Computed values

r2SCAN gives SrCaMgZn [P4mm, No. 99] a partial DOS of Sr 4d states at EF per eV and Sr atom of 0.92, a partial DOS of Ca 3d states at EF per eV and Ca atom of 0.74 and a partial DOS of Zn 3d states at EF per eV and Zn atom of 0.006.
r2SCAN predicts that V3Mn4Si [R-3m, No. 166] has a cell volume per atom of 13.1 Å³ per atom.
r2SCAN predicts that zircon-type TbPO4 (for T = 300 K) has a lattice thermal conductivity along the a axis within a single 100 nm grain of 8.1 W/mK, a phonon thermal conductivity in the b direction inside one 100 nm grain of 8.1 W/mK and a lattice contribution to the thermal conductivity along c within one grain of size 100 nm of 9.8 W/mK.
r2SCAN predicts that NbNi6Zn5 [P2/m] has a bulk modulus B of 174 GPa.